First-principles data

Calculations on rhombohedral LaFeO3 (space group R-3c, No. 167) (at 5 GPa) with r2SCAN meta-GGA yield a relative volume variation of -3.733 %.
With r2SCAN+D3(BJ), we obtain for HfSn2S6 (space group R-3, No. 148) (at 1.5 GPa) a relative volume variation of -4.520 %.